Calculated properties

- Ca2Fe3O8Sc (Cm): DFT-HSE06 volume of the conventional unit cell (28 atoms) 307.7 Å³, volume per atom 10.99 Å³
- Li4O(O2) (Pnma): DFT-r2SCAN volume of the conventional unit cell 252.3 Å³, number of formula units Z 4